First-principles data

r2SCAN+U+rVV10 gives CuC3H2O4·H2O (No. 31) a unit cell volume of 267.8 Å³ and a number of formula units Z of 2.
DFT (PBEsol) predicts that Au2 Hg1 Se4 Si1 (No. 31) has a unit-cell volume (16 atoms) of 394.0 Å³.
r2SCAN+rVV10 predicts that Ba9 Hg2 Te9 (No. 123) has a volume of the unit cell of 828.0 Å³ and a number of formula units Z of 1.
LAK gives Cr3Si-type Nb3Sb a unit cell volume (8 atoms) of 155.3 Å³ and a volume per atom of 19.41 Å³.
PBE+U gives Cr2 O9 Sr3 V1 (No. 194) a unit cell volume (Z = 2) of 362.7 Å³.
DFT (PBEsol) predicts that Fe2Ni (Cmcm) has a unit cell volume of 130.8 Å³ and a number of atoms in the cell of 12.
r2SCAN meta-GGA predicts that B1 YN has a unit cell volume of 117.4 Å³ and a number of formula units Z of 4.
r2SCAN+rVV10 predicts that Bi2 Ge1 Mg1 (No. 166) has a volume of the conventional unit cell (hexagonal axes) of 2107 Å³, a number of formula units Z of 18 and a volume per atom of 29.27 Å³.